According to HSE06 hybrid DFT, Y2AlVO6 (space group P21/c) has a calculated smallest valence-to-conduction band separation at the same k-point of 3.10 eV.
According to r2SCAN meta-GGA, the (110) surface of Sr2RhF8 (space group C2/m) (ending in F over Sr, from the bulk band edges) has a valence band maximum below the vacuum level of 6.4 eV.
According to r²SCAN+U, Rb2UBr6 (space group Fm-3m) has a hull distance of 11 meV per atom and a density of 4.38 g cm⁻³.
According to HSE06 + SOC, electrons in WP2 (space group Cmc21) has a peak thermoelectric power factor per relaxation time at 300 K of 0.023 ×10¹⁰ W/(m K² s), a peak thermoelectric power factor per relaxation time at 600 K of 0.46 ×10¹⁰ W/(m K² s) and a peak thermoelectric power factor per relaxation time at 900 K of 1.5 ×10¹⁰ W/(m K² s).
At the r2SCAN meta-GGA level, Sc2TiInC (space group P4/mmm) shows a n(In 5p) per atom summed over filled states of 2.8, a DOS-weighted average of E − E_F over occupied In 5p states of -1.96 eV, a n(C 2p) per atom summed over filled states of 3.5 and a DOS-weighted average of E − E_F over occupied C 2p states of -2.98 eV.
At the DFT (PBEsol) level, Fe7Ni (space group Im-3m) shows an average phonon-limited current spin polarization of 82 %, a largest phonon-limited transport spin polarisation along any direction of 82 %, a magnitude of the mean phonon-limited current spin polarization of 82 % and a ρ_ph(300 K) along the most conductive axis of 8.55 μΩ-cm.
At the TM level, ordered Sn0.5Ge0.5S0.5Te0.5 (space group Pm) (-3% uniaxial strain along [010]) (remark: doubtful: the gap is so narrow that the bands may be inverted) shows a conduction-band effective mass of 0.30 m_e.
According to r2SCAN meta-GGA, Ni2PtCu2Al5 (space group P3m1) has a magnetization M of 0.0 Bohr magnetons per atom.